First-principles data

When LaAu2Ge2 (space group I4/mmm) is calculated with r2SCAN, the Fermi-level DOS including spin-orbit effects is 0.28 per eV per atom.

When Mg2Au3Zn5 (space group Cmc21) is calculated with r2SCAN, the Fermi-level DOS including spin-orbit effects is 0.24 per eV per atom.

We ran r2SCAN+rVV10 on Gd2AsIBr (space group P3m1) and found that its Fermi-level DOS including spin-orbit effects is 0.35 per eV per atom.

We ran r2SCAN on Mn2Pt9Zn (space group P4/mmm) and found that its Fermi-level DOS including spin-orbit effects is 0.77 per eV per atom and its cohesive energy with SOC is 4.97 eV per atom.

When Ni3Ir (space group Pmm2) is calculated with r2SCAN, the Fermi-level DOS including spin-orbit effects is 1.44 per eV per atom and the cohesive energy with SOC is 4.98 eV per atom.

We ran r2SCAN on CrPd9Sb2 (space group P4/mmm) and found that its Fermi-level DOS including spin-orbit effects is 0.53 per eV per atom.

We ran r2SCAN+rVV10 on NiPtBi6 (space group C2/m) and found that its Fermi-level DOS including spin-orbit effects is 0.59 per eV per atom.

We ran r2SCAN on CaLaPdPt (space group Amm2) and found that its Fermi-level DOS including spin-orbit effects is 0.55 per eV per atom.

We ran r2SCAN on Zr2VAu (space group P4/mmm) and found that its Fermi-level DOS including spin-orbit effects is 0.70 per eV per atom.

We ran r2SCAN+rVV10 on CuHg2InSe4 (space group Cm) and found that its Fermi-level DOS including spin-orbit effects is 0.007 per eV per atom.

When Ta3Rh5 (space group Cmmm) is calculated with r2SCAN, the Fermi-level DOS including spin-orbit effects is 0.67 per eV per atom and the cohesive energy with SOC is 6.67 eV per atom.

When Na2CaUTe4 (space group P2/m) is calculated with r2SCAN+rVV10, the Fermi-level DOS including spin-orbit effects is 0.32 per eV per atom.

We ran r2SCAN+rVV10 on In5Sn2Bi4 (space group P2/m) and found that its Fermi-level DOS including spin-orbit effects is 0.40 per eV per atom.

When AgAu6Zn4 (space group I-42m) is calculated with r2SCAN, the Fermi-level DOS including spin-orbit effects is 0.24 per eV per atom.

When CoNi6Sn (space group P-6m2) is calculated with r2SCAN, the Fermi-level DOS including spin-orbit effects is 1.07 per eV per atom.

We ran r2SCAN on NbPt5Zn4 (space group P4/mmm) and found that its Fermi-level DOS including spin-orbit effects is 0.31 per eV per atom and its cohesive energy with SOC is 4.42 eV per atom.